Calculated properties

When monoclinic AsPSe3 (space group No. 14) is calculated with r2SCAN+rVV10, the total magnetic moment is 0.00 μB/formula unit.
We ran BEEF-vdW on orthorhombic barium gold vanadium selenide (BaAu2VSe4) (space group No. 23) (remark: other calculations of this phase find no net moment) and found that its net moment is 1.00 μB/formula unit.